Calculated properties

NbCrAl intermetallic (Amm2) by r2SCAN → average QTAIM charge of Nb 0.52 e
copper germanide Cu₁₃Ge₂ (P-1) by r2SCAN → volume 12 Å3/atom
Bi3MnO6 (Cmc21) by r2SCAN+U → hole effective mass along a 1.1 m_e, b-axis hole effective mass 1.2 m_e, hole effective mass along c 12 m_e
Zr₅Fe₄Zn intermetallic (P4/mmm) by r2SCAN (remark: With all its spins parallel, the crystal lies 12 meV per spin above this order in r2SCAN, which is far less than in the model. So its spins don't follow the model, and none of these values can be relied on) → T_N 524 K, magnetic transition temperature from mean-field theory (MFT) 721 K, Θ_CW 555 K
cadmium magnesium zinc selenide CdMg₃Zn₄Se₈ (P3m1) by r2SCAN+rVV10 → formation enthalpy -1.0 eV/atom
MgPt₂Al intermetallic (P4/mmm) by PBEsol → Debye temperature derived from elastic moduli 319.7 K
Pb2O(SO4) (C2/m), holes by HSE06 + spin-orbit coupling → thermoelectric power at 900 K and a carrier density of 1e+18 cm⁻³ 787 uV/K, thermoelectric power at 900 K and a carrier density of 1e+19 cm⁻³ 589 uV/K, thermoelectric power at 900 K and a carrier density of 1e+20 cm⁻³ 391 uV/K, thermoelectric power at 900 K and a carrier density of 1e+21 cm⁻³ 198 uV/K
GaAlAsSb (Pmm2), at 4.5 GPa by PBEsol → lowest zone-center optical phonon frequency (negative if imaginary) 52.32 cm^-1, Tr(κ_L)/3 at 300 K 24.21 W/mK, orientation-averaged phonon thermal conductivity at 300 K for isotopically pure material 24.60 W/mK